DFT results

[r²SCAN] tetragonal LaPd2Zn4 (space group No. 136): energy above the hull (EAH) = 0.0 meV per atom, cohesive energy = 3.16 eV atom⁻¹, Fermi-level density of states = 0.36 per eV per atom, γ_bare = 5.95 mJ/(mol K²), theoretical density = 8.34 g/cm³
[r²SCAN] Mg2Pd5Sn (space group Pbam): energy above the hull (EAH) = 0.0 meV per atom, cohesive energy = 4.07 eV atom⁻¹, Fermi-level density of states = 0.20 per eV per atom, γ_bare = 3.76 mJ/(mol K²), theoretical density = 9.19 g/cm³, formation energy with SOC = -0.668 eV atom⁻¹
[r²SCAN] tetragonal TaMo3 (space group No. 129): energy above the hull (EAH) = 0.0 meV per atom, cohesive energy = 6.35 eV atom⁻¹, Fermi-level density of states = 0.36 per eV per atom, γ_bare = 3.40 mJ/(mol K²), theoretical density = 12.04 g/cm³, formation energy with SOC = -0.144 eV atom⁻¹
[r²SCAN] tetragonal Y5Rh4Ga (space group No. 123): energy above the hull (EAH) = 25 meV per atom, cohesive energy = 5.35 eV atom⁻¹, Fermi-level density of states = 0.44 per eV per atom, γ_bare = 10.5 mJ/(mol K²), theoretical density = 7.49 g/cm³
[r²SCAN] hexagonal CeNiPH2 (space group No. 194): energy above the hull (EAH) = 0.0 meV per atom, cohesive energy = 4.21 eV atom⁻¹, Fermi-level density of states = 0.42 per eV per atom, γ_bare = 4.95 mJ/(mol K²), theoretical density = 6.57 g/cm³
[r²SCAN] Hf2SnN MAX phase (space group P63/mmc): energy above the hull (EAH) = 65 meV per atom, cohesive energy = 6.28 eV atom⁻¹, Fermi-level density of states = 0.37 per eV per atom, γ_bare = 3.52 mJ/(mol K²), theoretical density = 12.24 g/cm³, formation energy with SOC = -1.091 eV atom⁻¹
[r²SCAN] tetragonal BaYB12 (space group No. 123): energy above the hull (EAH) = 0.0 meV per atom, cohesive energy = 6.24 eV atom⁻¹, Fermi-level density of states = 0.07 per eV per atom, γ_bare = 2.4 mJ/(mol K²), theoretical density = 4.07 g/cm³
[r²SCAN] Ba2CuN2 (space group I4/mmm): energy above the hull (EAH) = 80 meV per atom, cohesive energy = 3.98 eV atom⁻¹, Fermi-level density of states = 0.30 per eV per atom, γ_bare = 3.60 mJ/(mol K²), theoretical density = 5.66 g/cm³
[r²SCAN] monoclinic CaPdGa11 (space group No. 12): energy above the hull (EAH) = 135 meV per atom, cohesive energy = 3.02 eV atom⁻¹, Fermi-level density of states = 0.31 per eV per atom, γ_bare = 9.4 mJ/(mol K²), theoretical density = 6.36 g/cm³
[r²SCAN] Ti3N2 (space group P-3m1): energy above the hull (EAH) = 86 meV per atom, cohesive energy = 6.32 eV atom⁻¹, Fermi-level density of states = 0.67 per eV per atom, γ_bare = 7.85 mJ/(mol K²), theoretical density = 5.06 g/cm³
[r²SCAN] orthorhombic Ni2Rh2GeSi (space group No. 26): energy above the hull (EAH) = 2 meV per atom, cohesive energy = 5.36 eV atom⁻¹, Fermi-level density of states = 0.65 per eV per atom, γ_bare = 9.18 mJ/(mol K²), theoretical density = 9.49 g/cm³
[r²SCAN] hexagonal MgGa4Al (space group No. 191): energy above the hull (EAH) = 118 meV per atom, cohesive energy = 2.74 eV atom⁻¹, Fermi-level density of states = 0.33 per eV per atom, γ_bare = 4.68 mJ/(mol K²), theoretical density = 5.20 g/cm³
[r²SCAN] trigonal Ca2MgGa6 (space group No. 164): energy above the hull (EAH) = 70 meV per atom, cohesive energy = 2.94 eV atom⁻¹, Fermi-level density of states = 0.32 per eV per atom, γ_bare = 6.75 mJ/(mol K²), theoretical density = 4.74 g/cm³
[r²SCAN] monoclinic Au4In2Si (space group No. 11): energy above the hull (EAH) = 78 meV per atom, cohesive energy = 3.40 eV atom⁻¹, Fermi-level density of states = 0.31 per eV per atom, γ_bare = 5.11 mJ/(mol K²), theoretical density = 11.97 g/cm³, formation energy with SOC = -0.094 eV atom⁻¹
[r²SCAN] orthorhombic La6NiZn5 (space group No. 71): energy above the hull (EAH) = 20 meV per atom, cohesive energy = 3.27 eV atom⁻¹, Fermi-level density of states = 0.69 per eV per atom, γ_bare = 19.6 mJ/(mol K²), theoretical density = 6.59 g/cm³
[r²SCAN] orthorhombic BaYNi10 (space group No. 47): energy above the hull (EAH) = 69 meV per atom, cohesive energy = 4.47 eV atom⁻¹, Fermi-level density of states = 0.77 per eV per atom, γ_bare = 21.7 mJ/(mol K²), theoretical density = 8.01 g/cm³